DFT results

At the r2SCAN level, Ni9Ga2Sn (space group P4/mmm) shows a K0 of 196 GPa.
At the PET-OMat-S (machine-learned potential) level, NbTi5C6 (space group P-3m1) shows a GH of 167.9 GPa, an E_Hill of 412.2 GPa, a second-order elastic constant C11 of 474.0 GPa, a second-order elastic constant C12 of 138.5 GPa, a second-order elastic constant C13 of 148.2 GPa and a second-order elastic constant C33 of 452.6 GPa.
At the r2SCAN+rVV10 shifted to the HSE06 gap level, Na3GeTe3 (space group P21/c) shows a calculated absorption threshold measured from the band-gap energy of 0.03 eV, a lowest photon energy with direct absorption coefficient α_dir ≥ 10 μm⁻¹ of 2.40 eV, a direct absorption coefficient at 589 nm of 1.2 per μm and an ideal solar cell efficiency η (thickness L = 0.5 μm, direct absorption) of 20.3 %.
According to r2SCAN+rVV10, I4/mcm Ta2Ni(101) on Pnma Co2Si(001) has a W_sep of 5.46 J m⁻², a shortest interatomic distance across the interface of 2.22 Å and a work function of Ta2Ni minus that of Co2Si of -0.30 eV.
According to r2SCAN shifted to the HSE06 gap, Ac2AgPuO8 (space group P-1) has a refractive index extrapolated to infinite wavelength of 2.29, an electronic contribution to the dielectric constant of 5.24, a real part of the complex refractive index at 589 nm of 2.47, an optical anisotropy Δn in the long-wavelength limit of 0.420, a double refraction for 589 nm light of 0.540 and a lowest photon energy with direct absorption coefficient α_dir ≥ 1 μm⁻¹ of 2.52 eV.
According to r2SCAN+rVV10, the (110) face of In2GeTe (space group I-42d) (top layer In, then GeTe, from the bulk band edges) has a surface EA of 4.57 eV.
At the r2SCAN level, La3Ru2Sn7 (space group Cmmm) shows a small-sphere absorption in water over the 400–700 nm range of 15 μm²/μm³ and a small-sphere absorption in water over the 700–1350 nm range of 6.3 μm²/μm³.
According to r2SCAN, CuGeON (space group Pmc21) (at 300 K) has a lattice contribution to the thermal conductivity of 25 W/(m K), a lattice contribution to thermal conductivity in the isotopically pure limit of 26 W/(m K), a phonon thermal conductivity κph in grains of size 100 nm of 13 W/(m K), a lattice contribution to the thermal diffusivity of 11 mm²/s, a ρc_v of 2.29 MJ/(m³ K) and a heat-capacity-weighted mean anharmonic linewidth relative to frequency (%) of 0.90.